Calculated properties

r2SCAN predicts that Na4CeO4 [C2/m] has a unit cell volume (Z = 2) of 277.2 Å³ and a volume per atom of 15.40 Å³.